Compound & Space group & Case & Functional & Remark & Result \\
\hline
SrCa$_3$Mg$_8$ & R3m & - & r2SCAN meta-GGA & - & absorptive part of the interband relative permittivity at 3 eV 6.4; absorptive part of the interband relative permittivity at 5 eV 2.5 \\
CuAu-I ordered InGaAs2 & P-4m2 & - & r²SCAN+rVV10 with HSE06 band edges & - & p-type pinning energy E$_{pin}$(p) − E$_{VBM}$ -0.68 eV; n-type doping limit below the CBM -0.82 eV \\
Ba$_8$Mg & I4/mmm & - & r2SCAN meta-GGA & - & crystal density 3.40 g/cm^3 \\
CuSiAsS & R3m & - & r2SCAN meta-GGA & - & average Cu vibrational frequency ω$_{av}$ 129 cm^-1; average Si vibrational frequency ω$_{av}$ 344 cm^-1; average As vibrational frequency ω$_{av}$ 183 cm^-1; average S vibrational frequency ω$_{av}$ 289 cm^-1 \\
Ca3W2O9 & R-3c & - & HSE06 hybrid DFT & - & formation enthalpy -2.7 eV atom⁻¹ \\
melt-quenched amorphous As$_{0.44}$Se$_{0.36}$Ga$_{0.2}$ & - & - & r²SCAN+rVV10 & a learned potential made the glass & volumetric mass density 4.71 g/cm^3 \\
ZrNiSi & P2$_1$/m & - & r2SCAN meta-GGA & - & reflectivity at 450 nm 48 %; reflectivity at 550 nm 49 %; reflectivity at 633 nm 52 %; reflectivity at 650 nm 52 % \\
TiPt$_3$ contact on Si (111) & - & - & r2SCAN meta-GGA & - & areal energy density of the interface 0.09 J/m² \\
cubic Y$_2$O$_3$ & - & Ho$_{Y}$, position 24d, fractional coordinates 0.28, 0, 0.25, growth limit with the lowest E$_{form}$ for this defect & r²SCAN with HSE06 band edges & further charges may be stable & formation energy in the 0 charge state with the Fermi level at the valence band maximum 0.10 eV \\
MoTlOI$_4$ & P1 & - & HISS & not the ground state & maximum local spin moment 0.541 μB \\
Ta$_3$NbV$_2$C$_6$ & P3m1 & - & HSE06 hybrid DFT & - & calculated E$_{gap}$ 0.0 eV \\
GeSi$_{15}$ & P$\bar{1}$ & (131) slab, GeSi$_{15}$-terminated, with GeSi$_{15}$ beneath, from the bulk band edges & HSE06 hybrid DFT & - & surface electron affinity (EA) 4.1 eV \\